## amorphous As32Sb31Te37
r2SCAN with HSE06's shift results
remark: a learned potential made the glass
refractive index at 1550 nm: 5.084

## amorphous In18Sb24Se58 (at.%)
r2SCAN with HSE06's shift results
remark: a learned potential made the glass
refractive index at 1550 nm: 3.156

## amorphous Si39Te11Se50 (at.%)
r2SCAN with HSE06's shift results
remark: a learned potential made the glass
refractive index at 1550 nm: 2.364

## amorphous Ge39Sb28Te13Se20 (at.%)
r2SCAN with HSE06's shift results
remark: a learned potential made the glass
refractive index at 1550 nm: 4.767